r²SCAN+rVV10 gives Sr3Y4S8 (C2/m) a volume of the conventional unit cell (30 atoms) of 745.2 Å³.